At the r²SCAN+rVV10 level, LaGa₂(10-12) [P6/mmm] on top of CuAl₂(211) [I4/mcm] shows a work of separation W_sep of 2.20 J/m2, a shortest distance across the interface of 2.44 angstrom and a contact potential difference V_CPD of -0.14 eV.
According to PBE0, the (Sn_Zn–F_O) defect complex in zinc(II) oxide (ZnO) has a complex binding energy (F_O⁺ + Sn_Zn²⁺ ⇌ (F_O-Sn_Zn)³⁺, positive = bound) of -1.19 eV.
According to r²SCAN and r²SCAN+rVV10, selenium monosulfide (SeS) (C2) has a largest linear electro-optic coefficient of 3.87 pm/V, a largest EO figure of merit n³r of 58.7 pm/V and a largest electro-optic n³r normalised to the permittivity along the field of 9.65 pm/V.
At the r²SCAN level, Sc₃Sn₄ (Cmcm) shows an Im ε_inter at ħω = 3 eV of 17 and an Im ε_inter at ħω = 5 eV of 9.1.
At the r²SCAN level, Y2NiAu3Al4 (P-4m2) shows a shear modulus of elasticity of 38.2 GPa, a tensile modulus of 103 GPa, a Poisson ratio of 0.35, a density of 8.31 g/cm³, a bulk modulus (K) of 114 GPa and an A^U of 0.16.
At the r²SCAN+rVV10 level, OsTeS (Pbca) shows a volume per atom of 19 A^3/atom.
According to r²SCAN, CaPdCd (Pnma) has a shear modulus of elasticity of 21.9 GPa, a tensile modulus of 58.9 GPa, a Poisson ratio of 0.35, a density of 6.42 g/cm³, a bulk modulus (K) of 63.7 GPa and an A^U of 0.61.
According to HSE06, rock-salt ScSb (Fm-3m) has a calculated band gap of 0.0 eV.
At the r²SCAN and r²SCAN+rVV10 level, C₁₀H₁₀O₆ (P-1) shows a highest polar LO phonon frequency of 3227 cm^-1.
At the r²SCAN+rVV10 level, amorphous Ge36Si31Te33 (remark: a learned potential made the glass) shows a density of 4.691 g/cm³, a tensile modulus of 46.421 GPa, a mean coordination number of 3.353, a bond length (mean) of 2.517 angstrom and an E_form of 0.115 eV atom⁻¹.
At the r²SCAN with spin–orbit coupling level, electron transport in Sb₂SeS₂ (Pnma) (remark: The undoped crystal's own electrons and holes change the coefficient by 10 μV/K or more up to 10¹⁸ per cm³ at 600 K and up to 10¹⁹ at 900 K, and the second set's often at heavier doping and lower temperature too. Those values hang on the gap, and on giving electrons and holes the same relaxation time. r2SCAN usually makes a gap too narrow. HSE06 gives these bands a gap of 0.73 eV) shows a peak τ-scaled power factor σS²/τ at 300 K of 42 ×10¹⁰ W/(m K² s), a peak τ-scaled power factor σS²/τ at 600 K of 84 ×10¹⁰ W/(m K² s) and a peak τ-scaled power factor σS²/τ at 900 K of 110 ×10¹⁰ W/(m K² s).
At the r²SCAN+rVV10 level, Ba₂SrI₆ (P-62m) shows a square root of the per-axis mean-square displacement (MSD) of Ba at 0 K of 0.045 angstrom, a square root of the per-axis mean-square displacement (MSD) of Sr at 0 K of 0.052 angstrom and a square root of the per-axis mean-square displacement (MSD) of I at 0 K of 0.047 angstrom.
At the r²SCAN with spin–orbit coupling level, RbSF5 (Pnma) shows a VB spin splitting of 0.00 meV, a linear-in-k valence-band spin-splitting parameter of 0.00 eV Å, a conduction-band spin splitting Δc of 0.00 meV and a CB spin-splitting coefficient α of 0.00 eV Å.
At the r²SCAN level, Ca₂ScSbO₆ (P2₁/m) shows an elastic modulus c11 of 261 GPa, an elastic modulus c12 of 91.2 GPa, an elastic modulus c13 of 113 GPa, an elastic modulus c22 of 292 GPa, an elastic modulus c23 of 92.4 GPa and an elastic modulus c33 of 285 GPa.
According to r²SCAN+rVV10, the Mo(110)/W₂C(101) interface has a work of separation W_sep of 4.81 J/m2, a Wad (capped at 2γ_metal) of 4.81 J/m2, a contact angle of 64.7 ° and a film–substrate separation of 1.57 angstrom.
At the r²SCAN level, ScPdAg₂ (Pmmn) shows a real permittivity ε′ at 633 nm of 2.9 and an imaginary relative permittivity (2nk) at 633 nm of 15.